Simulation summary

Compound	Symmetry	Method	Intrinsic Saa(900 K) [μV K⁻¹]	Intrinsic Seebeck coefficient along the b axis at 900 K [μV K⁻¹]	Sc (undoped, 900 K) [μV K⁻¹]
SrYAgSe3	Cmcm, #63	r²SCAN + spin-orbit coupling	-370	-172	395